Calculated properties

Tl₃In₂Br₅ (C2/m, no. 12) by r2SCAN+rVV10 -> atomic volume 35.6 Å3/atom